At the r²SCAN level, rubidium titanium fluoride (Rb2TiF6) [P63mc, no. 186] shows an energy above the convex hull of 8 meV/atom, an energy of cohesion of 4.80 eV atom⁻¹ and a theoretical density of 3.69 g/cm³. In the lab, Rb2TiF6 (P-3m1) shows a density of 3.6 g/cm³. At the r²SCAN+U level, schafarzikite (FeSb2O4) shows a net magnetization of 0.00 μB/atom. According to r²SCAN, ordered Mg0.25Zn0.75Se [P-43m, no. 215] has an elastic stiffness C11 of 81.8 GPa, an elastic stiffness C12 of 50.2 GPa and an elastic stiffness C44 of 35.4 GPa. According to r²SCAN shifted to the HSE06 gap, ordered LiHg0.5Cd0.5F3 [Cm, no. 8] has a static index of refraction (electronic only) of 1.63, an electronic dielectric constant of 2.66, a refractive index at a wavelength of 589 nm of 1.65, a birefringence in the long-wavelength limit of 0.047, a birefringence at a wavelength of 589 nm of 0.050 and an Abbe value of 43. At the LDA level, ruthenium zirconium vanadium nitride (RuZrVN2) [R3m, no. 160] (lattice fixed to that of RuZrNbN2) shows an electronic density of states near the Fermi level (within about 0.2 eV) of 0.660 states/eV per atom, a spin polarisation in the vicinity of the Fermi level of 5.06 % and a largest local magnetic moment (spin contribution) of 0.993 Bohr magnetons. At the r²SCAN level, Ba5Sb [C2/m] shows a DOS at E_F of 0.88 per eV per atom. According to HISS, intermetallic Ir2CoNi [I4/mmm, no. 139] has a largest local magnetic moment (spin contribution) of 2.309 Bohr magnetons. According to r²SCAN, intermetallic La2RuCu3 [Cm, no. 8] has a width of the energy range where the principal components of Re ε differ in sign of 0.00 eV and a mean ε2 over 800–2500 nm (interband only, no Drude term) of 47. At the r²SCAN+rVV10 with HSE06 band edges level, Co incorporated on the In sublattice (Co_In) in silver cadmium indium selenide (AgCdInSe3) [Cm, no. 8] shows a number of unpaired spins in charge state 0 of 4 and a number of unpaired spins in charge state -1 of 3. According to r²SCAN + SOC, indium selenide (InSe2) [C2/m, no. 12] has a valence-band spin splitting of 0.00 meV, a VB spin-splitting coefficient α of 0.00 eV Å, a spin splitting of the conduction band of 0.00 meV and a spin-splitting parameter α of the conduction band of 0.00 eV Å. At the r²SCAN level, nickel zirconium sulfide (NiZr2S4) [Cm, no. 8] (at T = 600 K) shows a lattice contribution to the thermal conductivity of 4.7 W/m·K, a κ_L (isotopically pure) of 4.7 W/m·K, a κ_ph with boundary scattering for 100 nm grains of 2.9 W/m·K, a lattice thermal diffusivity α_L of 2.2 mm²/s, a volumetric specific heat at constant volume of 2.08 MJ/(m³ K) and an anharmonic linewidth/frequency (heat-capacity-weighted, %) of 2.9. According to PET-OMat-S (machine-learned potential), intermetallic RhCu7 [Fm-3m, no. 225] has a lowest Γ-point phonon frequency excluding acoustic modes (imaginary reported as negative) of 100.8 cm⁻¹. According to r²SCAN, yttrium silver tin sulfide (YAgSn2S4) [P2/m, no. 10] (remark: has imaginary modes; without LO-TO splitting) has a highest optical phonon frequency at Γ of 281 cm⁻¹. At the r²SCAN level, intermetallic Ba3Au4In4 [Immm, no. 71] shows a ρ × λ (worst axis) of 33.0 ×10⁻¹⁶ Ω m². According to GGA-PBEsol, FeAg2Cu [P4/mmm] has a formation energy of 0.27 eV atom⁻¹. According to r²SCAN, lithium rhodium nickel carbide (LiRh2NiC) [P4/mmm, no. 123] has a formation energy of -0.09 eV atom⁻¹. According to r²SCAN, B4 N5 Sb1 [I-4, no. 82] has a volume of 7.7 Å³ per atom. At the r²SCAN+rVV10 with HSE06 band edges level, a Fe (110) contact to Mg2Sn (111) (remark: this method failed a lab check: a barrier's change between two metals on one substrate) shows an E_c − E_F at the interface of -0.113 eV and an E_F − E_v at the interface of 0.154 eV. According to r²SCAN, strontium magnesium rhodium phosphide (Sr2MgRh4P3) [P-4m2, no. 115] has an ε′(633 nm) of 0.71 and an ε″(633 nm) of 15. According to GGA-PBEsol, Ge9Si [R3m] (remark: without LO-TO splitting) has a highest optical phonon frequency at Γ of 387 cm⁻¹. According to r²SCAN+rVV10 with HSE06 band edges, a vacant O site (Va_O) in I1 O1 Tm1 [P4/nmm, no. 129] (remark: further charges may be stable) has a ZPL for capture of a valence-band hole (initial charge state 0) of 2.46 eV, a Franck–Condon shift for hole capture at charge 0 of 0.63 eV, an average phonon energy for hole capture in charge state 0 of 38 meV, a lower-bound Huang-Rhys factor for capture of a hole by the defect with charge 0 of 16.3, a classical NMP hole-capture barrier (initial charge state 0) of 1.33 eV and an emission peak energy for radiative hole capture in charge state 0 of 1.83 eV. According to r²SCAN+rVV10, a TiTc (100)/Sr3Ti2O7 (001) junction has a smallest cross-interface atomic separation of 2.06 Å and an interface dipole of 2.62 eV. At the r²SCAN level, Be1 Mg3 S2 Te2 [R3m, no. 160] shows a lowest Γ-point phonon frequency excluding acoustic modes (imaginary reported as negative) of 34.10 cm⁻¹. According to r²SCAN+rVV10, amorphous (B2O3)0.468(SiO2)0.387(Y2O3)0.145 (remark: a learned potential made the glass) has a harmonic lattice specific heat C_V at 500 K of 0.903 J/g·K and a harmonic lattice specific heat C_V at 600 K of 0.969 J/g·K. At the r²SCAN level, Ba6RhAg2As [P21/c] shows a Ba–Rh nearest-neighbor distance of 3.06 Å, a Ba–As nearest-neighbor distance of 3.22 Å and a Ba–Ag nearest-neighbor distance of 3.47 Å. According to r²SCAN with HSE06 band edges, Li incorporated on the Be sublattice (Li_Be) in zinc beryllium telluride (ZnBe3Te4) [P-43m, no. 215] (in the growth limit that most favours this defect) has an E_form at the VBM (q = 0) of 1.01 eV and an E_form at the VBM (q = -1) of 1.13 eV. At the r²SCAN level, CaFePN [P4/nmm] shows a net magnetization of 0.36 μB/atom. At the r²SCAN+U level, rubidium nickel protactinium oxide (Rb3Ni2PaO6) [C2/m, no. 12] shows a number of electrons in occupied 4p states per Rb atom of 5.9, a barycentre of the filled part of the Rb 4p band referenced to the valence band edge E_v of -10.75 eV, a number of electrons in occupied 3d states per Ni atom of 8.2, a barycentre of the filled part of the Ni 3d band referenced to the valence band edge E_v of -2.85 eV, a number of electrons in occupied 6d states per Pa atom of 1.7 and a barycentre of the filled part of the Pa 6d band referenced to the valence band edge E_v of -3.32 eV. At the r²SCAN level, intermetallic ScIr2Ga [Fm-3m, no. 225] shows a volume of 15.0 Å³ per atom. According to r²SCAN, barium strontium zinc nitride (BaSrZnN2) [I4mm, no. 107] has a volume of 20.9 Å³ per atom. According to r²SCAN with HSE06 band edges, a vacant S site (Va_S) in Fe1 S1 Sb1 [P21/c, no. 14] has a PL band width W(300 K) for electron capture by the +1 state of 0.26 eV. At the PBEsol+SOC level, intermetallic W3Fe5 [P4/mmm, no. 123] (external pressure of 4.5 GPa) shows a net magnetization of 1.16 μB/atom.